Simulation summary

| compound | space group | method | λep |
|---|---|---|---|
| In1 Ni2 Sc2 | No. 127 | linear response in PBEsol | 0.29 |